Computed values

Compound  Space group  Method  Result
CdGaSbSe  R3m  HSE06  unit cell volume (hexagonal axes) 347.7 Å³; number of atoms in the cell 12
WZrSe4  P2/m  LDA  unit cell volume 124.2 Å³; number of atoms in the cell 6
Fe8Cu3GeO16  P-4m2  r2SCAN+U  unit cell volume 303.2 Å³; number of formula units Z 1
Pt3Nb5  Cmmm  HSE03  unit cell volume 266.4 Å³; number of atoms in the cell 16
FeCrSr4O6  C2/m  r2SCAN  unit cell volume (Z = 2) 358.6 Å³
Rb12Na5MoBi6  P-62m  r2SCAN+rVV10  unit cell volume 1002 Å³; number of atoms in the cell 24
SnPbCs2Br6  Fm-3m  PET-MAD-S 1.6 (machine-learned potential)  unit cell volume (40 atoms) 1622 Å³
WPS5  C2/c  r2SCAN  unit cell volume 607.2 Å³; number of formula units Z 4
Cu3Ta  Fm-3m  EAM (force field)  unit cell volume 210.7 Å³; number of formula units Z 4; volume per atom 13.17 Å³
ZnTi6Si  Pm-3  r2SCAN  unit cell volume 125.9 Å³; number of formula units Z 1; volume per atom 15.73 Å³
Sn2O3  R-3  HSE06+D3  unit cell volume (hexagonal axes) 489.0 Å³; number of formula units Z 6; volume per atom 16.30 Å³
NbAs  I41md  PBEsol  unit cell volume (8 atoms) 137.6 Å³; volume per atom 17.19 Å³